Calculated properties

Within r2SCAN, BaPd$_{2}$Sn in No. 12 is found to have a mean density of states in a window of roughly ±0.4 eV centred on E$_{F}$ of 0.567 states/eV per atom.

CoPt$_{3}$Si$_{8}$ in No. 221 was studied in HSE06, where its mean density of states in a window of roughly ±0.4 eV centred on E$_{F}$ equals 0.135 states/eV per atom, its shear modulus (VRH average) equals 39.72 GPa, its Young's modulus E in the Hill approximation equals 111.0 GPa, its maximum zone-centre vibrational frequency of the computational cell equals 439.0 cm^-1, its energy relative to the composition-weighted average of CoSi$_{2}$ and PtSi$_{2}$ in their Fm$\bar{3}$m forms equals -15.49 meV per atom and its Poisson's ratio (Hill) equals 0.397.

TaWMo$_{2}$Co$_{12}$ in No. 187 ((0001)-plane biaxial strain: +2%, cell clamped out of plane) was studied in r2SCAN, where its mean density of states in a window of roughly ±0.4 eV centred on E$_{F}$ equals 0.701 states/eV per atom, its spin polarization near E$_{F}$ equals -7.22 %, its maximum spin magnetic moment on a single atom equals 0.805 Bohr magnetons, its energy difference ΔE with respect to the unstrained lattice equals 17.27 meV per atom and its mean in-plane stress σ$_{∥}$ (positive = tensile) equals 11.67 GPa.

Within r2SCAN+D3(BJ)+SOC, MoSi2-type Ti$_{2}$Pd is found to have a mean density of states in a window of roughly ±0.4 eV centred on E$_{F}$ of 0.693 states/eV per atom.

Within r2SCAN, RhSn$_{2}$ in No. 64 (-2% strain applied along the [100] axis) (remark: doubtful: the average over energy may be far from the value at the Fermi level itself, and can even change the other way) is found to have a mean density of states in a window of roughly ±0.4 eV centred on E$_{F}$ of 0.362 states/eV per atom.

Pd$_{2}$Si$_{3}$Ge in No. 224 was studied in PBEsol, where its mean density of states in a window of roughly ±0.4 eV centred on E$_{F}$ equals 0.317 states/eV per atom.

Mg$_{5}$AgZn$_{2}$ in No. 69 was studied in r2SCAN+SOC, where its mean density of states in a window of roughly ±0.4 eV centred on E$_{F}$ equals 0.300 states/eV per atom.

Within r2SCAN, a neutral As vacancy (VAs) (site 2 of 4) in Zr$_{3}$TiAs$_{4}$ in No. 156 (cell size N$_{atoms}$ = 32) is found to have a mean density of states in a window of roughly ±0.4 eV centred on E$_{F}$ of 0.465 states/eV per atom.

Within r2SCAN, Mg$_{2}$GaSi in No. 5 is found to have a mean density of states in a window of roughly ±0.4 eV centred on E$_{F}$ of 0.180 states/eV per atom.

Au incorporated on the In sublattice (AuIn) in Pd$_{3}$In in No. 221 (sublattice concentration 1/8) was studied in BEEF-vdW, where its mean density of states in a window of roughly ±0.4 eV centred on E$_{F}$ equals 0.791 states/eV per atom.

Fe$_{2}$Pt$_{5}$Zn in No. 139 (antiferromagnetic order between adjacent (100) planes) was studied in PBEsol+SOC, where its mean density of states in a window of roughly ±0.4 eV centred on E$_{F}$ equals 0.914 states/eV per atom, its maximum spin magnetic moment on a single atom equals 2.931 Bohr magnetons and its highest atom-resolved orbital moment m$_{L}$ in absolute value equals 0.058 Bohr magnetons.

ThMn2Si2 in I4/mmm (spins 120° spiral) was studied in LDA, where its mean density of states in a window of roughly ±0.4 eV centred on E$_{F}$ equals 0.791 states/eV per atom and its maximum spin magnetic moment on a single atom equals 1.544 Bohr magnetons. In experiments on ThMn2Si2 (tetragonal, I4/mmm), the ordered moment is 1.75 μB (for Mn).

ZrAsS in No. 12 was studied in PBEsol, where its mean density of states in a window of roughly ±0.4 eV centred on E$_{F}$ equals 0.197 states/eV per atom.

Sn$_{2}$Ge$_{9}$Pb in No. 156 was studied in N12, where its mean density of states in a window of roughly ±0.4 eV centred on E$_{F}$ equals 0.111 states/eV per atom.

Within r2SCAN, MnFe$_{2}$PtPd$_{2}$ in No. 99 (with the lattice vectors of MnFe$_{2}$PtNi$_{2}$) is found to have a mean density of states in a window of roughly ±0.4 eV centred on E$_{F}$ of 0.575 states/eV per atom and a maximum spin magnetic moment on a single atom of 3.925 Bohr magnetons.

Pt$_{4}$Ag$_{5}$ in No. 139 was studied in r2SCAN, where its mean density of states in a window of roughly ±0.4 eV centred on E$_{F}$ equals 0.617 states/eV per atom.

Al incorporated on the Si sublattice (AlSi) (next to 6 Pt and 3 Zr) in Zr$_{3}$Pt$_{4}$Si$_{4}$ in No. 12 (sublattice concentration 1/12) was studied in HSE06, where its mean density of states in a window of roughly ±0.4 eV centred on E$_{F}$ equals 0.243 states/eV per atom.

dicobalt carbide (Co$_{2}$C) in No. 58 was studied in HSEsol, where its mean density of states in a window of roughly ±0.4 eV centred on E$_{F}$ equals 0.496 states/eV per atom.

A neutral Pd-on-Hf antisite (PdHf) in HfPdNiAl in No. 164 (cell size N$_{atoms}$ = 32) was studied in HSE06, where its mean density of states in a window of roughly ±0.4 eV centred on E$_{F}$ equals 0.417 states/eV per atom.

Within rev-vdW-DF2, Ta2WZrSe8 in P-6m2 is found to have a mean density of states in a window of roughly ±0.4 eV centred on E$_{F}$ of 0.472 states/eV per atom.

Ta$_{2}$Mo$_{3}$W$_{3}$ in No. 59 (superlattice with a 2 + 2 repeat) was studied in OFR2, where its mean density of states in a window of roughly ±0.4 eV centred on E$_{F}$ equals 0.445 states/eV per atom.

RuPdP in F-43m was studied in r2SCAN, where its mean density of states in a window of roughly ±0.4 eV centred on E$_{F}$ equals 0.426 states/eV per atom.

TiTa$_{5}$Pt$_{2}$ in No. 115 was studied in rMS-RPBEl, where its mean density of states in a window of roughly ±0.4 eV centred on E$_{F}$ equals 0.805 states/eV per atom.

CrB-type scandium monosilicide in No. 63 was studied in r2SCAN+rVV10, where its mean density of states in a window of roughly ±0.4 eV centred on E$_{F}$ equals 0.486 states/eV per atom.